First-principles data

Within MACE-MPA-0 (machine-learned potential), Lu3TaO7 (space group C2221) is found to have a cell volume V (Z = 4) of 565.4 Å³ and a volume per atom of 12.85 Å³. Within LAK, NaH3Se2O6 (space group P21/c) is found to have a cell volume V of 285.6 Å³, a number of atoms in the cell of 24 and a volume per atom of 11.90 Å³.